Computed values

compound	space group	theory	remark	result
hexagonal LuIrSn	P-62m	r²SCAN	-	unit cell volume (9 atoms) 181.9 Å³
Mg6SiO8	Fm-3m	r²SCAN	-	volume of the conventional unit cell (60 atoms) 573.2 Å³
orthorhombic Sr₂ScNbO₆	Amm2	LDA	-	volume of the unit cell 257.7 Å³; number of atoms in the cell 20
hexagonal Au₂Ga	P6₃/mmc	SevenNet-l3i5 (machine-learned potential)	doubtful: it relaxed to a cell whose proportions differ from the given one's by over 8%	unit-cell volume (Z = 2) 107.2 Å³; volume per atom 17.87 Å³
orthorhombic SrPbZr₂O₆	Pmm2	GGA-PBE	-	unit-cell volume 147.2 Å³; number of atoms in the cell 10; volume per atom 14.72 Å³
tetragonal SmNiSi	I4₁md	GGA-PBEsol	-	cell volume (Z = 4) 222.6 Å³
CdCl2	R-3m	r2SCANh	-	cell volume (hexagonal axes) 237.0 Å³; number of formula units Z 3
cubic Ni₉Al₄Si₁₂	F-43m	r²SCAN	-	volume of the unit cell (100 atoms) 1290 Å³
monoclinic Fr₂Na₃I₅	C2/m	r²SCAN	-	unit cell volume 899.8 Å³; number of formula units Z 2
monoclinic BeAlSiO₄(OH)	P2₁/c	r2SCANh	-	unit cell volume 310.0 Å³; number of formula units Z 4; volume per atom 8.610 Å³
ScSbO4	Cmmm	GGA-PBEsol	-	unit cell volume (12 atoms) 142.8 Å³
orthorhombic SrCuO₂	Cmcm	GGA-PBE	-	volume of the conventional unit cell (16 atoms) 236.9 Å³; volume per atom 14.81 Å³